| Formula | Symmetry | Theory | Result |
|---|---|---|---|
| Ru<sub>4</sub>Y<sub>5</sub>Si<sub>14</sub> | #14 | r²SCAN | closest Ru–Si contact distance 2.33 angstrom; smallest silicon–silicon separation d<sub>min</sub> 2.39 angstrom; closest Y–Si contact distance 2.97 angstrom |
| SnCuNiY | #216 | r²SCAN | closest Cu–Sn contact distance 2.82 angstrom; closest Ni–Sn contact distance 2.82 angstrom; closest Y–Ni contact distance 2.82 angstrom |
| Al<sub>4</sub>Pd<sub>3</sub>NiY<sub>2</sub> | #115 | r²SCAN | closest Ni–Al contact distance 2.43 angstrom; closest Pd–Al contact distance 2.43 angstrom; closest Y–Ni contact distance 3.21 angstrom |
| Ce2CoTiS5 | Cmc21 | r²SCAN | closest Co–S contact distance 2.24 angstrom; closest Ti–S contact distance 2.37 angstrom; closest Ce–S contact distance 2.87 angstrom |
| C<sub>3</sub>H<sub>4</sub>N<sub>2</sub>OS | #14 | r2SCAN+rVV10 | closest H–N contact distance 1.02 angstrom; closest C–H contact distance 1.09 angstrom; closest C–O contact distance 1.24 angstrom; closest C–N contact distance 1.32 angstrom; closest C–S contact distance 1.75 angstrom |
| ZnF<sub>2</sub>·4H<sub>2</sub>O | #29 | r2SCAN+rVV10 | closest O–H contact distance 0.98 angstrom; closest H–F contact distance 1.54 angstrom; closest Zn–F contact distance 2.03 angstrom |
| Ga<sub>2</sub>ScLa | #123 | r²SCAN | closest Sc–Ga contact distance 2.90 angstrom; closest La–Ga contact distance 3.27 angstrom |
| NpO<sub>5</sub>I | #33 | r²SCAN | closest I–O contact distance 1.80 angstrom; closest Np–O contact distance 1.83 angstrom |
| chalcopyrite magnesium germanium phosphide | - | r²SCAN | closest Ge–P contact distance 2.33 angstrom; closest Mg–P contact distance 2.54 angstrom |
| RbMnHfF7 | Cmcm | r2SCAN+U | closest Hf–F contact distance 2.02 angstrom; closest Mn–F contact distance 2.14 angstrom; closest Rb–F contact distance 2.91 angstrom |
| RbNp(PO4)2 | P-3 | r²SCAN | closest P–O contact distance 1.48 angstrom; closest Np–O contact distance 2.14 angstrom; closest Rb–O contact distance 3.11 angstrom |
| Zn<sub>9</sub>Pt<sub>2</sub>Sc<sub>3</sub> | #71 | r²SCAN | smallest zinc–zinc separation d<sub>min</sub> 2.40 angstrom; closest Pt–Zn contact distance 2.59 angstrom; closest Sc–Zn contact distance 2.89 angstrom |
| SnHf<sub>3</sub>N<sub>2</sub> | #194 | r²SCAN | closest Hf–N contact distance 2.24 angstrom; closest Hf–Sn contact distance 3.03 angstrom |
| VTlRb<sub>2</sub>Cl<sub>6</sub> | #11 | r2SCAN+U+rVV10 | closest V–Cl contact distance 2.38 angstrom; closest Tl–Cl contact distance 2.98 angstrom; closest Rb–Cl contact distance 3.27 angstrom |
| ErPm<sub>2</sub>Rb<sub>3</sub>O<sub>6</sub> | #12 | r²SCAN | closest Er–O contact distance 2.30 angstrom; closest Pm–O contact distance 2.39 angstrom; closest Rb–O contact distance 2.90 angstrom |
| NiNb<sub>2</sub>S<sub>6</sub> | #12 | r2SCAN+rVV10 | closest Ni–S contact distance 2.18 angstrom; closest Nb–S contact distance 2.47 angstrom |
| VNpSr<sub>2</sub>O<sub>6</sub> | #14 | r²SCAN | closest V–O contact distance 1.97 angstrom; closest Np–O contact distance 2.10 angstrom; closest Sr–O contact distance 2.54 angstrom |
| Sn<sub>3</sub>Ir<sub>2</sub>RhY<sub>3</sub> | #189 | r²SCAN | closest Rh–Sn contact distance 2.75 angstrom; closest Ir–Sn contact distance 2.83 angstrom; closest Y–Ir contact distance 2.98 angstrom |
| BiPd<sub>8</sub>Te<sub>2</sub> | #8 | r²SCAN | closest Pd–Te contact distance 2.60 angstrom; closest Pd–Bi contact distance 2.71 angstrom |
| C<sub>8</sub>H<sub>16</sub>FeN<sub>4</sub>Na<sub>2</sub>O<sub>4</sub>S<sub>2</sub> | #14 | r2SCAN+rVV10 | closest Na–N contact distance 2.39 angstrom |
| Cu<sub>2</sub>Pd<sub>5</sub>Ni | #55 | r²SCAN | closest Ni–Pd contact distance 2.57 angstrom; closest Pd–Cu contact distance 2.61 angstrom |
| Ir<sub>2</sub>Ni<sub>8</sub>Ge | #12 | r²SCAN | closest Ni–Ir contact distance 2.48 angstrom; smallest nickel–nickel separation d<sub>min</sub> 2.48 angstrom; closest Ni–Ge contact distance 2.49 angstrom |
| NiRh4Cu | P4/mmm | r²SCAN | closest Ni–Rh contact distance 2.60 angstrom; closest Rh–Cu contact distance 2.62 angstrom |
| LuTlP<sub>2</sub>S<sub>6</sub> | #4 | r²SCAN | closest P–S contact distance 1.98 angstrom; closest Lu–S contact distance 2.78 angstrom; closest Tl–S contact distance 3.17 angstrom |